Simulation summary

- zinc tin diarsenide (ZnSnAs2) (R3m): r2SCAN+rVV10 50 K vibrational entropy 22.0 J/(mol K), 100 K vibrational entropy 56.4 J/(mol K), 200 K vibrational entropy 110.8 J/(mol K), 298 K vibrational entropy 147.6 J/(mol K), 600 K vibrational entropy 215.2 J/(mol K), 1000 K vibrational entropy 266.0 J/(mol K); vs experiment: ZnSnAs2 (I-42d): standard entropy = 163.7 J/(mol K)
- AsSbSnZn (Cc): r2SCAN+rVV10 50 K vibrational entropy 24.0 J/(mol K), 100 K vibrational entropy 61.2 J/(mol K), 200 K vibrational entropy 117.6 J/(mol K), 298 K vibrational entropy 154.4 J/(mol K), 600 K vibrational entropy 222.4 J/(mol K), 1000 K vibrational entropy 273.2 J/(mol K)
- AuCuIn2Te4 (I-42m): r2SCAN+rVV10 50 K vibrational entropy 82.4 J/(mol K), 100 K vibrational entropy 173.6 J/(mol K), 200 K vibrational entropy 295.2 J/(mol K), 298 K vibrational entropy 371.2 J/(mol K), 600 K vibrational entropy 508.8 J/(mol K), 1000 K vibrational entropy 610.4 J/(mol K)
- HgSeSn (P3m1): r2SCAN+rVV10 50 K vibrational entropy 39.0 J/(mol K), 100 K vibrational entropy 80.1 J/(mol K), 200 K vibrational entropy 128.7 J/(mol K), 298 K vibrational entropy 158.1 J/(mol K), 600 K vibrational entropy 210.0 J/(mol K), 1000 K vibrational entropy 248.1 J/(mol K)
- GdLiSe2 (R-3m): r²SCAN 50 K vibrational entropy 18.4 J/(mol K), 100 K vibrational entropy 56.8 J/(mol K), 200 K vibrational entropy 114.8 J/(mol K), 298 K vibrational entropy 152.4 J/(mol K), 600 K vibrational entropy 220.8 J/(mol K), 1000 K vibrational entropy 271.2 J/(mol K)
- Sr2ScTaO6 (P21/c): r²SCAN 50 K vibrational entropy 16 J/(mol K), 100 K vibrational entropy 61 J/(mol K), 200 K vibrational entropy 152 J/(mol K), 298 K vibrational entropy 225 J/(mol K), 600 K vibrational entropy 379 J/(mol K), 1000 K vibrational entropy 502 J/(mol K)
- BAsO3 (P-1): r2SCAN+rVV10 50 K vibrational entropy 9.5 J/(mol K), 100 K vibrational entropy 25.0 J/(mol K), 200 K vibrational entropy 56.0 J/(mol K), 298 K vibrational entropy 83.5 J/(mol K), 600 K vibrational entropy 148.0 J/(mol K), 1000 K vibrational entropy 205.0 J/(mol K)
- AlCoMnO4 (P4122): r2SCAN+U 50 K vibrational entropy 2.8 J/(mol K), 100 K vibrational entropy 18.2 J/(mol K), 200 K vibrational entropy 63.0 J/(mol K), 298 K vibrational entropy 107.1 J/(mol K), 600 K vibrational entropy 209.3 J/(mol K), 1000 K vibrational entropy 293.3 J/(mol K)
- ordered Ge0.5Si0.5 (C2/m): r²SCAN 50 K vibrational entropy 2.0 J/(mol K), 100 K vibrational entropy 7.1 J/(mol K), 200 K vibrational entropy 17.1 J/(mol K), 298 K vibrational entropy 25.1 J/(mol K), 600 K vibrational entropy 41.1 J/(mol K), 1000 K vibrational entropy 53.5 J/(mol K)
- AgCr4InSe8 (F-43m): r²SCAN 50 K vibrational entropy 50 J/(mol K), 100 K vibrational entropy 160 J/(mol K), 200 K vibrational entropy 344 J/(mol K), 298 K vibrational entropy 472 J/(mol K), 600 K vibrational entropy 707 J/(mol K), 1000 K vibrational entropy 883 J/(mol K)
- C2H8Cl2MnN4O2 (Iba2): r2SCAN+rVV10 50 K vibrational entropy 30 J/(mol K), 100 K vibrational entropy 95 J/(mol K), 200 K vibrational entropy 203 J/(mol K), 298 K vibrational entropy 289 J/(mol K), 600 K vibrational entropy 484 J/(mol K), 1000 K vibrational entropy 663 J/(mol K)
- paraelectric antimony sulphoiodide (SbSI) (Pnma): r2SCAN+rVV10 50 K vibrational entropy 25.8 J/(mol K), 100 K vibrational entropy 56.4 J/(mol K), 200 K vibrational entropy 99.0 J/(mol K), 298 K vibrational entropy 126.9 J/(mol K), 600 K vibrational entropy 177.9 J/(mol K), 1000 K vibrational entropy 215.7 J/(mol K)
- LiMnO4·3H2O (P63mc): r2SCAN+rVV10 50 K vibrational entropy 18 J/(mol K), 100 K vibrational entropy 61 J/(mol K), 200 K vibrational entropy 152 J/(mol K), 298 K vibrational entropy 230 J/(mol K), 600 K vibrational entropy 405 J/(mol K), 1000 K vibrational entropy 556 J/(mol K)
- CNb2S2 (R-3m): r2SCAN+rVV10 50 K vibrational entropy 5.0 J/(mol K), 100 K vibrational entropy 24.0 J/(mol K), 200 K vibrational entropy 69.5 J/(mol K), 298 K vibrational entropy 107.0 J/(mol K), 600 K vibrational entropy 185.0 J/(mol K), 1000 K vibrational entropy 246.5 J/(mol K)
- AlLiSi (F-43m): r²SCAN 50 K vibrational entropy 1.5 J/(mol K), 100 K vibrational entropy 10.2 J/(mol K), 200 K vibrational entropy 36.3 J/(mol K), 298 K vibrational entropy 59.4 J/(mol K), 600 K vibrational entropy 106.8 J/(mol K), 1000 K vibrational entropy 144.0 J/(mol K)
- B2 MgY: r²SCAN 50 K vibrational entropy 8.6 J/(mol K), 100 K vibrational entropy 26.2 J/(mol K), 200 K vibrational entropy 54.0 J/(mol K), 298 K vibrational entropy 72.4 J/(mol K), 600 K vibrational entropy 106.4 J/(mol K), 1000 K vibrational entropy 131.8 J/(mol K)